Simulation summary

crystal & symmetry & functional & remark & result \\
\hline
Na2ReCl6 & R-3 & r²SCAN+rVV10 & - & linear pressure coefficient of E$_g$ -89.3 meV/GPa; theoretical band gap volume deformation potential 1.35 eV; theoretical direct-gap volume deformation potential a$_V$ 0.95 eV; logarithmic volume derivative of the magnetic moment 0.06; inverse volume compressibility 15.1 GPa \\
C$_{20}$H$_{20}$Br$_4$I$_2$N$_4$ & P$\bar{1}$ & r²SCAN+rVV10 & - & linear pressure coefficient of E$_g$ -39.6 meV/GPa; theoretical band gap volume deformation potential 0.50 eV; theoretical direct-gap volume deformation potential a$_V$ 0.33 eV; inverse volume compressibility 12.6 GPa \\
InCrTeO$_6$ & P$\bar{3}$1c & r²SCAN+U & - & linear pressure coefficient of E$_g$ 35.5 meV/GPa; theoretical band gap volume deformation potential -6.06 eV; theoretical direct-gap volume deformation potential a$_V$ -6.22 eV; logarithmic volume derivative of the magnetic moment 0.11; inverse volume compressibility 171 GPa \\
BaErAgSe$_3$ & Cmcm & r²SCAN+rVV10 & 4f levels left out & linear pressure coefficient of E$_g$ -31.6 meV/GPa; theoretical band gap volume deformation potential 1.64 eV; theoretical direct-gap volume deformation potential a$_V$ 0.60 eV; inverse volume compressibility 52.0 GPa \\